Computed values

* LaPS4 [#142]: r²SCAN+rVV10 nearest neighbours (P–S) 2.04 Å, nearest neighbours (La–S) 2.94 Å
* NiPd3Ga4 [R3]: r²SCAN shear modulus 57.7 GPa, Young's modulus 153 GPa, Poisson ratio 0.33, density 9.62 g/cm³, hydrostatic bulk modulus 151 GPa, universal anisotropy index 0.05
* CuMgVO4 [#63], Mg_V: r²SCAN with HSE06 band edges (remark: further charges may be stable) unpaired electrons (charge 0) 1, unpaired electrons (charge -1) 2, unpaired electrons (charge -2) 1, unpaired electrons (charge -3) 0.00
* Ta2PtPd [Cmmm]: BLYP (remark: without LO-TO splitting) top optical phonon 180 cm-1